1. chalcopyrite CdGeAs2 (space group I-42d): PBEsol unit cell volume (16 atoms) 401.0 Å³, volume per atom 25.06 Å³
2. ZnCdHg₃S₂Te₃ (space group Pm): SG4 volume of the unit cell (20 atoms) 583.5 Å³
3. ZnHgSeTe (space group R3m): Stillinger-Weber (force field) unit-cell volume (hexagonal axes, 12 atoms) 332.3 Å³, volume per atom 27.69 Å³
4. NbTi₃O₈ (space group Pmm2): PBEsol unit cell volume 207.7 Å³, number of formula units Z 1, volume per atom 17.31 Å³